[r²SCAN] Ag₆ZnGa₅ (C2/m, No. 12): silver 4d density of states at the Fermi energy per eV per silver atom = 0.061, zinc 3d density of states at the Fermi energy per eV per zinc atom = 0.008, gallium 4s density of states at the Fermi energy per eV per gallium atom = 0.12, gallium 4p density of states at the Fermi energy per eV per gallium atom = 0.36
[r²SCAN] SrMgPd2Si2 (P-3m1): strontium 4d density of states at the Fermi energy per eV per strontium atom = 0.44, palladium 4d density of states at the Fermi energy per eV per palladium atom = 0.21, silicon 3p density of states at the Fermi energy per eV per silicon atom = 0.58
[r²SCAN] TiMnAs (Pnma): titanium 3d density of states at the Fermi energy per eV per titanium atom = 0.38, manganese 3d density of states at the Fermi energy per eV per manganese atom = 0.30, arsenic 4s density of states at the Fermi energy per eV per arsenic atom = 0.004, arsenic 4p density of states at the Fermi energy per eV per arsenic atom = 0.031
[r²SCAN] WCrMnGa (F4̄3m, No. 216): tungsten 5d density of states at the Fermi energy per eV per tungsten atom = 0.22, chromium 3d density of states at the Fermi energy per eV per chromium atom = 1.44, manganese 3d density of states at the Fermi energy per eV per manganese atom = 1.10, gallium 4s density of states at the Fermi energy per eV per gallium atom = 0.055, gallium 4p density of states at the Fermi energy per eV per gallium atom = 0.070
[r²SCAN] CaPd2P2 (P4/mmm): calcium 3d density of states at the Fermi energy per eV per calcium atom = 0.19, palladium 4d density of states at the Fermi energy per eV per palladium atom = 0.26, phosphorus 3p density of states at the Fermi energy per eV per phosphorus atom = 0.26
[r²SCAN] Cu₃S₂ (P4̄2₁m, No. 113): copper 3d density of states at the Fermi energy per eV per copper atom = 0.53, sulfur 3p density of states at the Fermi energy per eV per sulfur atom = 0.78
[r²SCAN] Sc4Mg3Pd (P4/mmm): scandium 3d density of states at the Fermi energy per eV per scandium atom = 0.96, palladium 4d density of states at the Fermi energy per eV per palladium atom = 0.15
[r²SCAN] TiMnCu₄Zn₂ (P4/mmm, No. 123): titanium 3d density of states at the Fermi energy per eV per titanium atom = 1.82, manganese 3d density of states at the Fermi energy per eV per manganese atom = 0.48, copper 3d density of states at the Fermi energy per eV per copper atom = 0.13, zinc 3d density of states at the Fermi energy per eV per zinc atom = 0.011
[r²SCAN] Au8Zn3Ga2 (Cmmm): gold 5d density of states at the Fermi energy per eV per gold atom = 0.078, zinc 3d density of states at the Fermi energy per eV per zinc atom = 0.006, gallium 4s density of states at the Fermi energy per eV per gallium atom = 0.098, gallium 4p density of states at the Fermi energy per eV per gallium atom = 0.41
[r²SCAN] TiNb₁₄Sn (P4/mmm, No. 123): titanium 3d density of states at the Fermi energy per eV per titanium atom = 1.35, niobium 4d density of states at the Fermi energy per eV per niobium atom = 1.06, tin 5s density of states at the Fermi energy per eV per tin atom = 0.066, tin 5p density of states at the Fermi energy per eV per tin atom = 0.26
[r²SCAN] Sr5Ga2Ge (I4/mcm): strontium 4d density of states at the Fermi energy per eV per strontium atom = 0.40, gallium 4s density of states at the Fermi energy per eV per gallium atom = 0.009, gallium 4p density of states at the Fermi energy per eV per gallium atom = 0.52, germanium 4s density of states at the Fermi energy per eV per germanium atom = 0.006, germanium 4p density of states at the Fermi energy per eV per germanium atom = 0.43
[r²SCAN] Ce₄CS₃ (P2/c, No. 13): cerium 5d density of states at the Fermi energy per eV per cerium atom = 0.50, cerium 4f density of states at the Fermi energy per eV per cerium atom = 0.61, carbon 2p density of states at the Fermi energy per eV per carbon atom = 0.065, sulfur 3p density of states at the Fermi energy per eV per sulfur atom = 0.035